compound & symmetry & theory & result \\
\hline
SnSiO4 & P21 & DFT (PBE) & conventional cell volume 224.5 Å³; number of formula units Z 2 \\
LaTh2ON3 & R-3m & r2SCAN+rVV10 & cell volume V (hexagonal axes, 42 atoms) 711.9 Å³; volume per atom 16.95 Å³ \\